First-principles data

Formula; Symmetry; Theory; Spin-spiral energy gain over the lowest collinear state [meV per magnetic atom]; Spin-spiral period [angstrom]; Spin-spiral turn angle between the closest neighbors that turn, measured from collinear alignment [degrees]; Magnitude of the spin-spiral wave vector q [° per nm]
Cu₂NiCl₆; C2/m, No. 12; r2SCAN+U; 1.8; 18; 67; 200